crystal & symmetry & theory & result \\
\hline
hexagonal UBe16C9 & P6_3/mmc & DFT-r2SCAN & unit cell volume 382.7 Å³; number of atoms in the cell 52; volume per atom 7.360 Å³ \\
YIr2Ge2 & I4/mmm & DFT-r2SCAN & unit-cell volume (Z = 2) 175.3 Å³; volume per atom 17.53 Å³ \\
triclinic NbSe2Cl2 & P-1 & rVV10 & conventional cell volume 242.1 Å³; number of formula units Z 2 \\
trigonal PbSnSeTe & P3m1 & rVV10 & volume of the unit cell 301.9 Å³; number of atoms in the cell 8 \\